TaPd5 (Cmmm) by r²SCAN (remark: metallic, and in good metals electrons carry most of the heat) => Pugh ratio (K/G) 2.51, P-wave velocity V_P 4.86 km/s, transverse elastic wave velocity v_t 2.48 km/s, average elastic wave velocity v_m 2.78 km/s, θ_D 334 K, minimum lattice contribution to the thermal conductivity 0.89 W/(m K)
Eu2Zn2P3 (C2/m) by r²SCAN (remark: metallic, and in good metals electrons carry most of the heat) => Pugh ratio (K/G) 1.45, P-wave velocity V_P 4.59 km/s, transverse elastic wave velocity v_t 2.75 km/s, average elastic wave velocity v_m 3.04 km/s, θ_D 330 K, minimum lattice contribution to the thermal conductivity 0.74 W/(m K)
FeNi6As (P4/mmm) by r²SCAN (remark: metallic, and in good metals electrons carry most of the heat) => Pugh ratio (K/G) 2.42, P-wave velocity V_P 5.80 km/s, transverse elastic wave velocity v_t 2.99 km/s, average elastic wave velocity v_m 3.35 km/s, θ_D 448 K, minimum lattice contribution to the thermal conductivity 1.3 W/(m K)
MgZn2Cr3O8 (R-3m) by r2SCAN+U (remark: metallic, and in good metals electrons carry most of the heat) => Pugh ratio (K/G) 2.24, P-wave velocity V_P 7.72 km/s, transverse elastic wave velocity v_t 4.08 km/s, average elastic wave velocity v_m 4.56 km/s, θ_D 625 K, minimum lattice contribution to the thermal conductivity 1.9 W/(m K)
RbHgF5 (C2/m) by r²SCAN => Pugh ratio (K/G) 2.37, P-wave velocity V_P 2.56 km/s, transverse elastic wave velocity v_t 1.33 km/s, average elastic wave velocity v_m 1.49 km/s, θ_D 169 K, minimum lattice contribution to the thermal conductivity 0.42 W/(m K)
LaGdCu2O2S2 (P4mm) by r²SCAN => Pugh ratio (K/G) 2.29, P-wave velocity V_P 4.71 km/s, transverse elastic wave velocity v_t 2.47 km/s, average elastic wave velocity v_m 2.77 km/s, θ_D 326 K, minimum lattice contribution to the thermal conductivity 0.84 W/(m K)
La4MgIn3 (I4/mmm) by r²SCAN (remark: metallic, and in good metals electrons carry most of the heat) => Pugh ratio (K/G) 2.28, P-wave velocity V_P 3.46 km/s, transverse elastic wave velocity v_t 1.82 km/s, average elastic wave velocity v_m 2.04 km/s, θ_D 193 K, minimum lattice contribution to the thermal conductivity 0.40 W/(m K)
CsHo2Ag3Te5 (Cmcm) by r2SCAN+rVV10 => Pugh ratio (K/G) 1.98, P-wave velocity V_P 3.06 km/s, transverse elastic wave velocity v_t 1.68 km/s, average elastic wave velocity v_m 1.87 km/s, θ_D 178 K, minimum lattice contribution to the thermal conductivity 0.36 W/(m K)